Computed values

Formula; Space group; Case; Method; Result
ordered Ba0.5Ca0.5Mg2Bi2; Cmme, no. 67; -; r²SCAN+D3(BJ); computed bandgap 0.4 eV
BaMgAu4Zn2; R-3m, no. 166; -; r2SCAN; "electric field gradient Vzz at Ba -9.50 ×10²¹ V/m²; quadrupole asymmetry parameter for barium 0.00; magnitude of the Ba quadrupole coupling constant 54.2 MHz; highest NQR transition frequency for Ba 27.1 MHz; electric field gradient Vzz at Mg 0.03 ×10²¹ V/m²; electric field gradient Vzz at Zn 4.96 ×10²¹ V/m²"
ordered Sr0.8Ca0.2Te; I4/mmm, no. 139; -; r²SCAN+rVV10; "average Bader volume of Sr 20.4 Å3; average Bader volume of Ca 15.8 Å3; average Bader volume of Te 52.7 Å3"
FeAl; Imma; (001) surface, 12.3 Å film; PET-OMat-S (machine-learned potential); surface energy γ 1.6 J m-2